r2SCAN run on AlTiAu₂ (space group Fm3̄m, #225), (100) facet, terminated by a half-occupied layer of Au over TiAl finished: work function φ = 4.70 eV
r2SCAN run on NiV4S8 (space group C2/m), (20-1) surface, ending in half a plane of Ni over S, 2 S, S and V finished: work function φ = 5.39 eV